First-principles data

[r2SCAN] GdNiAl2 (Cmcm, No. 63), 155Gd Mössbauer spectroscopy: Gd isomer shift relative to the SmPd3 source = 0.35 mm/s, quadrupole coupling eQV_zz at the Gd site = -6.45 mm/s, electric field gradient V_zz at Gd = -14.6 ×10²¹ V/m², EFG asymmetry (Gd) = 0.95
[r2SCAN] GdTiSbO6 (P312, No. 149), 155Gd Mössbauer spectroscopy: Gd isomer shift relative to the SmPd3 source = 0.55 mm/s, quadrupole coupling eQV_zz at the Gd site = -1.89 mm/s, electric field gradient V_zz at Gd = -4.30 ×10²¹ V/m², EFG asymmetry (Gd) = 0.00
[r2SCAN] gadolinium vanadate (GdVO4) (P4/nbm, No. 125), 155Gd Mössbauer spectroscopy: Gd isomer shift relative to the SmPd3 source = 0.58 mm/s, quadrupole coupling eQV_zz at the Gd site = 5.41 mm/s, electric field gradient V_zz at Gd = 12.3 ×10²¹ V/m², EFG asymmetry (Gd) = 0.00